DFT results

When NiCu₂Sn [Amm2, orthorhombic] is calculated with DFT-PBEsol, the lowest zone-center optical phonon frequency (negative if imaginary) is 89.03 cm-1, the e-ph coupling constant is 0.269 and the electron mean free path at 300 K is 10.19 nm.
When MoPdNi₄ [F-43m, cubic] is calculated with EAM (force field), the lowest zone-center optical phonon frequency (negative if imaginary) is 61.09 cm-1.
When FrAu₂CuSe₂ [C2/m, monoclinic] (under uniaxial strain of -1% in the [010] direction) is calculated with DFT-r2SCAN, the lowest zone-center optical phonon frequency (negative if imaginary) is 35.08 cm-1, the ε_∞ (isotropic average) is 5.330 and the orientationally averaged refractive index in the long-wavelength limit is 2.309.
We ran DFT-PBEsol on CaAu2Ag2 [I4/mmm] and found that its lowest zone-center optical phonon frequency (negative if imaginary) is 66.46 cm-1.
When V₆NiPd [Pm-3, cubic] is calculated with SevenNet-l3i5 (machine-learned potential), the lowest zone-center optical phonon frequency (negative if imaginary) is 143.9 cm-1.
We ran PET-OMat-S (machine-learned potential) on BaAuCuGe₂ [I-4m2, tetragonal] and found that its lowest zone-center optical phonon frequency (negative if imaginary) is 18.40 cm-1.
We ran Stillinger-Weber (force field) on CdZnS2 [R3m] and found that its lowest zone-center optical phonon frequency (negative if imaginary) is 64.53 cm-1.
We ran rVV10 on GeSbSe₃ [R-3, rhombohedral] (under uniaxial strain of +0.5% in the [1-100] direction) and found that its lowest zone-center optical phonon frequency (negative if imaginary) is 34.81 cm-1.
When Sn₃Ge₈Pb [P3m1, trigonal] (under biaxial strain of -2.25% in the (11-20) plane, other dimensions fixed) is calculated with GFN1-xTB (tight binding), the lowest zone-center optical phonon frequency (negative if imaginary) is 16.51 cm-1.
When Zr2TiS5Se [Cm] is calculated with r2SCAN+rVV10, the lowest zone-center optical phonon frequency (negative if imaginary) is 59.13 cm-1.
When CsAgPdO₂ [C2/m, monoclinic] is calculated with DFT-PBEsol, the lowest zone-center optical phonon frequency (negative if imaginary) is -25.44 cm-1.
When TaWV₂GeSi [Pm, monoclinic] is calculated with PET-OMat-S (machine-learned potential), the lowest zone-center optical phonon frequency (negative if imaginary) is 76.74 cm-1.